compound & space group & method & result \\
\hline
Ag$_2$GeS$_4$Sn & Ama2, no. 40 & r²SCAN & cell volume 734.4 Å³; number of formula units Z 4 \\
ZrTi4Tc3 & P4/mmm & r²SCAN & conventional cell volume 130.4 Å³; number of atoms in the cell 8 \\
AuIrPtTi & Pmmm, no. 47 & HSE & unit cell volume (4 atoms) 60.58 Å³ \\
La$_4$N$_3$ & Pm$\bar{3}$m, no. 221 & GGA-PBEsol & unit cell volume 141.7 Å³; number of atoms in the cell 7 \\